{"formula": "C8H30N4O12P4", "sg": "P-1", "xc": "r²SCAN+rVV10", "mean Bader basin volume (C) [Å³]": 8.5, "mean Bader basin volume (H) [Å³]": 3.8, "mean Bader basin volume (P) [Å³]": 3.4, "mean Bader basin volume (O) [Å³]": 16.5, "mean Bader basin volume (N) [Å³]": 12.6}